Calculated properties

| compound | space group | case | theory | result |
|---|---|---|---|---|
| Co$_6$F$_7$O$_5$ | P1 | - | r2SCAN+U | total magnetic moment per atom 0.06 μB per atom |
| IrLaNi | Imma | - | r2SCAN+rVV10 | formation energy from the elements -0.56 eV/atom |
| Co$_3$InLa$_6$ | P2$_1$/m | - | r2SCAN | d$_{NN}$(La–Co) 2.59 angstrom; d$_{NN}$(La–In) 3.42 angstrom |
| ordered Sr$_{0.5}$Ca$_{0.5}$Be$_2$Al$_2$N$_4$ | P4/m | - | r2SCAN | calculated density 3.61 g/cm3; energy relative to the most stable decomposition products 81 meV/atom; cohesion energy 5.32 eV/atom |
| CrIr$_2$Ni | Pmmm | - | r2SCAN | interband contribution to ε$_2$ at 3 eV 23; interband contribution to ε$_2$ at 5 eV 6.5 |
| monoclinic O$_2$Zr | P2$_1$/c | N$_\text{O}$ center | HSE06 | ε(4+/5+) − E$_v$ 0.85 eV; E$_c$ − ε(4+/5+) 4.36 eV; ε(2+/4+) − E$_v$ 1.48 eV; E$_c$ − ε(2+/4+) 3.73 eV; ε(−/2+) − E$_v$ 1.81 eV; E$_c$ − ε(−/2+) 3.40 eV |
| Eu2Y2Se5 | C2/m | - | r2SCAN | volume per atom 29.7 Å^3/atom |
| ZnIn2SnSb4 | I-42m | electrons | HSE06 + spin-orbit coupling | maximum power factor per unit relaxation time (PF/τ) for Seebeck magnitudes ≥ 100 μV/K at 300 K 0.51 ×10¹⁰ W/(m K² s); maximum power factor per unit relaxation time (PF/τ) for Seebeck magnitudes ≥ 100 μV/K at 600 K 14 ×10¹⁰ W/(m K² s) |
| ordered Ba$_{0.5}$Ca$_{0.5}$P$_2$O$_6$ | P2$_1$/c | - | r2SCAN | hydrostatic pressure coefficient of the energy gap 87.3 meV/GPa; theoretical ∂E$_g$/∂(ln V) -3.65 eV; theoretical volume deformation potential of the minimum direct band gap -4.08 eV; bulk modulus of elasticity 41.8 GPa |
| N$_2$TeZr$_2$ | Immm | - | r2SCAN shifted to the HSE06 gap | theoretical E$_{onset}$ − E$_g$ 0.81 eV; direct absorption edge (α = 10 μm⁻¹) 2.90 eV; linear absorption coefficient (direct transitions, 589 nm) 1.1 per μm; ideal solar conversion efficiency of a 0.5 micron thick PV cell without phonon-assisted absorption 16.7 % |
| MoO$_4$U | Cmmm | - | r2SCAN+U shifted to the HSE06 gap | refractive index n (λ → ∞) 2.32; electronic contribution to the dielectric constant 5.36; 589 nm refractive index 2.46; static electronic birefringence 0.125; double refraction for 589 nm light 0.135; direct absorption edge (α = 1 μm⁻¹) 1.91 eV |
| Ba3Ru2O9 | R-3c | at 600 K | r2SCAN | phonon thermal conductivity in the a direction inside one 100 nm grain 0.94 W m-1 K-1; b-axis κ$_{ph}$ within one 100 nm crystallite 0.94 W m-1 K-1; single-grain lattice thermal conductivity κ$_l$ (c axis, 100 nm grain) 1.0 W m-1 K-1 |
| Cs2Cu2CrS4 | P42/mcm | - | r2SCAN | distance to the convex hull 0.0 meV/atom; cohesion energy 3.67 eV/atom; calculated density 4.32 g/cm3 |
| Br$_3$Ce$_2$H$_2$I | P3m1 | - | r2SCAN+rVV10 | calculated density 5.24 g/cm3 |
| CsNpO$_6$U | Imma | - | r2SCAN+U | volume per atom 19.4 Å^3/atom |
| PdRh$_2$V$_2$ | P4/mbm | - | r2SCAN | V 3d orbital occupancy per atom 3.8; occupied V 3d band center relative to the Fermi level -2.23 eV; Rh 4d orbital occupancy per atom 8.2; occupied Rh 4d band center relative to the Fermi level -3.54 eV; Pd 4d orbital occupancy per atom 9.3; occupied Pd 4d band center relative to the Fermi level -2.94 eV |